DFT results

[DFT-PBEsol] Ca2AgMg [P21/m]: unit cell volume (8 atoms) = 224.2 Å³
[DFT (r2SCAN)] La3Pd4 [R-3, #148]: volume of the unit cell (hexagonal axes) = 987.4 Å³, number of atoms in the cell = 42, volume per atom = 23.51 Å³